| compound | space group | case | method | remark | result |
|---|---|---|---|---|---|
| LiNa2BiBr6 | R3, #146 | - | DFT (PBEsol) | - | directional harmonic mean hole mass ⟨1/m_h*⟩⁻¹ 2.680 m₀; Hill-averaged shear modulus G_H 6.33 GPa; Young's modulus E in the Hill approximation 15.97 GPa; stiffness matrix element C11 25.28 GPa; stiffness matrix element C12 8.84 GPa |
| AlInSi2O7 | C2, #5 | - | DFT-LDA | doubtful | directional harmonic mean hole mass ⟨1/m_h*⟩⁻¹ 2.253 m₀ |
| Zr3Pd4Bi4 | I-42m | - | r2SCAN+SOC | - | directional harmonic mean hole mass ⟨1/m_h*⟩⁻¹ 0.600 m₀ |
| GeInBiSe | P3m1, #156 | - | r2SCAN+D3(BJ) | - | directional harmonic mean hole mass ⟨1/m_h*⟩⁻¹ 0.216 m₀ |
| Lu2Zn2AsSbO2 | P4mm, #99 | - | DFT (r2SCAN) | doubtful | directional harmonic mean hole mass ⟨1/m_h*⟩⁻¹ 0.308 m₀ |
| SrCaTi4O10 | P1, #1 | under biaxial strain of -3% in the (100) plane | DFT (r2SCAN) | doubtful | directional harmonic mean hole mass ⟨1/m_h*⟩⁻¹ 1.247 m₀ |
| BaPdS2 | Cmcm, #63 | under biaxial strain of -1% in the (001) plane | DFT (r2SCAN) | doubtful | directional harmonic mean hole mass ⟨1/m_h*⟩⁻¹ 1.191 m₀ |
| C3H6S | P21/c, #14 | - | HISS | doubtful | directional harmonic mean hole mass ⟨1/m_h*⟩⁻¹ 3.844 m₀ |
| PbGeTeO6 | P312, #149 | - | DFT-LDA | - | directional harmonic mean hole mass ⟨1/m_h*⟩⁻¹ 0.649 m₀ |
| K2PbSeTe | P21/m, #11 | - | PBEsol+D3 | - | directional harmonic mean hole mass ⟨1/m_h*⟩⁻¹ 0.622 m₀ |
| K2AlInTe4 | I-42m, #121 | - | DFT (r2SCAN) | - | directional harmonic mean hole mass ⟨1/m_h*⟩⁻¹ 0.656 m₀ |
| C18H14N2S4 | P21/c, #14 | under biaxial strain of -1% in the (100) plane | rVV10 | doubtful | directional harmonic mean hole mass ⟨1/m_h*⟩⁻¹ 3.631 m₀ |
| Cs2PdF6 | Fm-3m, #225 | - | vdW-DF | doubtful | directional harmonic mean hole mass ⟨1/m_h*⟩⁻¹ 5.046 m₀ |
| TiP2O6F2 | P-3, #147 | - | LDA+U | doubtful | directional harmonic mean hole mass ⟨1/m_h*⟩⁻¹ 8.751 m₀ |
| ZnCd3STe3 | R3m, #160 | - | DFT (r2SCAN) | - | directional harmonic mean hole mass ⟨1/m_h*⟩⁻¹ 0.231 m₀ |
| MgCd2HgS4 | I-42m, #121 | uniaxial [100] strain of +0.8% | DFT (r2SCAN) | - | directional harmonic mean hole mass ⟨1/m_h*⟩⁻¹ 0.484 m₀; median ħω of optical transitions 6.089 eV; E(ε) − E(0) 0.128 meV/atom; longitudinal stress in uniaxial tension (+) or compression (−) 0.223 GPa |
| C4H6O2 | Fdd2, #43 | - | PBEsol+D3(BJ) | - | directional harmonic mean hole mass ⟨1/m_h*⟩⁻¹ 3.774 m₀ |
| CeNI | P4/nmm, #129 | - | TASK | - | directional harmonic mean hole mass ⟨1/m_h*⟩⁻¹ 0.705 m₀ |
| BeAs2 | C2/c, #15 | P = 4 GPa | DFT (PBEsol) | doubtful: the gap is so narrow that the bands may be inverted | directional harmonic mean hole mass ⟨1/m_h*⟩⁻¹ 0.152 m₀ |
| Ag3TlTiS4 | P-43m | - | DFT (r2SCAN) | - | directional harmonic mean hole mass ⟨1/m_h*⟩⁻¹ 0.743 m₀; Hill-averaged shear modulus G_H 4.70 GPa; Young's modulus E in the Hill approximation 13.55 GPa; stiffness matrix element C11 59.25 GPa; stiffness matrix element C12 27.46 GPa |
| C4H3F2N | Pbca, #61 | P = 2 GPa | rVV10 | - | directional harmonic mean hole mass ⟨1/m_h*⟩⁻¹ 2.068 m₀ |
| Na2InBiIBr5 | P1, #1 | - | DFT (PBEsol) | - | directional harmonic mean hole mass ⟨1/m_h*⟩⁻¹ 0.621 m₀; Hill-averaged shear modulus G_H 4.76 GPa; Young's modulus E in the Hill approximation 13.01 GPa; ν_H 0.365; v_L (polycrystal) 2.283 km s⁻¹ |
| Ga4CO4 | I-4, #82 | - | HISS | doubtful | directional harmonic mean hole mass ⟨1/m_h*⟩⁻¹ 2.331 m₀ |
| YCuSnS3 | P21/m, #11 | - | DFT (r2SCAN) | - | directional harmonic mean hole mass ⟨1/m_h*⟩⁻¹ 0.801 m₀ |